Calculated properties

According to r²SCAN+rVV10, KGeCl3 (P21/m) has a ρ_calc of 2.62 g/cm^3, an energy relative to competing phases of -33 meV/atom and a cohesive energy E_c of 3.33 eV per atom.

At the r2SCAN meta-GGA level, Ba2AgAuBi2 (P-6m2) shows a ρ_calc of 8.30 g/cm^3, an energy relative to competing phases of 1 meV/atom, a cohesive energy E_c of 3.35 eV per atom and a density of states at the Fermi level of 0.033 per eV per atom.

According to DFT (PBEsol), LuC2 (I4/mmm) (on the lattice of YC2) has a density of states within about 0.2 eV of the Fermi energy of 0.250 states/eV per atom, an avg. Fermi velocity v_F of 9.612 10⁵ m/s, a ħω_p (directional average) of 7.066 eV, an intraband plasma frequency ω_p (E ∥ ab) of 6.633 eV, a ħω_p,c of 7.861 eV and a mean ρ_0 × λ over crystal directions of 10.14 10⁻¹⁶ Ω m².

According to r2SCAN meta-GGA, Zr2Zn (I4/mmm) has a volume of 20.4 Å³ per atom.

According to rVV10, PbSnO2 (Cmc21) (at a pressure of 1.5 GPa) has a calculated minimum direct energy gap of 1.568 eV.

At the GFN1-xTB (tight binding) level, Ag5Cl3IBr (Imm2) shows an ω_max(Γ) of the simulation cell of 190.2 cm^-1.

At the DFT (PBE) level, Au9Ag2CuIn3 (P3m1) (at 4 GPa) shows a density of states within about 0.4 eV of the Fermi energy of 0.318 states/eV per atom.

According to r2SCAN meta-GGA, NaAlS2 (I-42d) has a ρ_calc of 2.10 g/cm^3, an energy relative to competing phases of -56 meV/atom and a cohesive energy E_c of 4.07 eV per atom.

At the DFT (PBE) level, PtBeGe (F-43m) shows a ρ_calc of 9.78 g/cm^3, an energy relative to competing phases of 173 meV/atom, a cohesive energy E_c of 4.65 eV per atom and a density of states at the Fermi level of 0.40 per eV per atom.

At the PBEsol level, Si defect model 282238 (extra atoms: 2 C, 2 O) shows a net change in energy since the start of -0.74 eV.

According to r2SCAN meta-GGA, CaGa2SiO6 (P21) has a volume of 13.9 Å³ per atom.

According to DFT (PBE), rock-salt silicon monotelluride has a volume of 24.4 Å³ per atom.